Calculated properties

formula & symmetry & functional & bare plasma frequency ωpl [eV] & root mean square (RMS) electron velocity on the Fermi surface [×10⁵ m/s] & interconnect figure of merit ρλ [×10⁻¹⁶ Ω m²] & ħω_p,min [eV] & largest principal plasma frequency [eV] & figure of merit ρλ along the optimal transport axis [×10⁻¹⁶ Ω m²] \\
\hline
orthorhombic Ba2Mg5Sn3 & Ibam & r²SCAN & 2.20 & 4.57 & 51.3 & 1.53 & 2.88 & 34.9 \\